Vac_Mg in Mg₂TeSe (space group I4̄2d) (growth conditions most conducive to defect formation) was studied in r²SCAN+rVV10 with HSE06 band edges, where its formation energy with the Fermi level at midgap equals 1.80 eV.